Simulation summary

crystal & symmetry & system & method & result \\
\hline
yttrium rhodium telluride Y6RhTe2 & Pnma & - & r2SCAN+rVV10 & 5p orbital population per Te atom (occupied states) 4.5; Te 5p-band center vs. E_F (occupied states) -4.16 eV \\
Au3Cu intermetallic & Pm-3m & +2.4% shear deformation between [110] and [001] & HISS & lowest zone-centre optic mode frequency (negative when imaginary) 85.44 1/cm \\
K6H3ClF2 & C2/m & - & r2SCAN shifted to the HSE06 gap & direct absorption edge (α = 1 μm⁻¹) 5.36 eV; computed absorption onset energy minus bandgap 0.73 eV; direct absorption edge (α = 10 μm⁻¹) 5.49 eV; absorption coefficient at 589 nm from direct transitions 0.00 per μm; ideal solar conversion efficiency of a 0.5 micron thick PV cell without phonon-assisted absorption 0.0 % \\
platinum indium boride Pt6In5B2 & P-62m & - & r²SCAN & average interband dielectric loss factor ε″ over the 800–2500 nm band 30 \\